Computed values

With DFT-PBEsol, we obtain for stannite-type Cu2CdSnTe4 a volume of the unit cell (Z = 2) of 472.1 Å³ and a volume per atom of 29.51 Å³.
Calculations on FeRuCo6Ni6 (space group Amm2) with DFT-r2SCAN yield a volume of the unit cell of 308.5 Å³ and a number of atoms in the cell of 28.
With DFT-r2SCAN, we obtain for Mg4Au3Ga (space group P4/mmm) a volume of the unit cell (8 atoms) of 142.0 Å³.
Calculations on stannic oxide (space group P4_2/nmc) with DFT-PBEsol (remark: doubtful) yield a volume of the unit cell (6 atoms) of 68.44 Å³ and a volume per atom of 11.41 Å³.
With DFT-HSE06, we obtain for W2Ru2Cu3Ni (space group Fmmm) a volume of the unit cell (Z = 4) of 416.2 Å³.
Calculations on Ag (space group Fm-3m) with DFT-PBE yield a volume of the unit cell of 71.19 Å³ and a number of atoms in the cell of 4.
With r2SCAN+rVV10, we obtain for Rb2Tc3Se6 (space group C2/c) a volume of the unit cell of 2202 Å³, a number of formula units Z of 8 and a volume per atom of 25.02 Å³.
With DFT-HSE06, we obtain for AlTiGeO4(AsO4) (space group P3_1) a volume of the unit cell (Z = 3) of 543.6 Å³ and a volume per atom of 15.10 Å³.